formula, space group, case, method, result
ordered GaP₀.₅Sb₀.₅, C2/m, -, PBEsol, lowest optical phonon at the zone centre (negative if imaginary) 68.74 cm⁻¹; mean linear thermal expansion coefficient at 300 K 20.50 10⁻⁶/K; mean Grüneisen parameter at 300 K 2.266; heat capacity at constant pressure at 300 K 50.48 J/(mol K); entropy at 298.15 K 81.62 J/(mol K)
V5C4N, R-3m, on the lattice of Nb5C4N, PBEsol+DMFT, electronic heat capacity coefficient γ 31.34 mJ/(mol K²)
LaCu2, P6/mmm, -, r2SCAN, energy above hull 0.0 meV/atom; cohesive energy 4.10 eV/atom; states at Fermi level 0.58 per eV per atom; unenhanced Sommerfeld coefficient 4.08 mJ/(mol K²); density 7.13 g/cm³
Zr4TiZn, P4/mmm, -, PBEsol+DMFT, electronic heat capacity coefficient γ 20.058 mJ/(mol K²)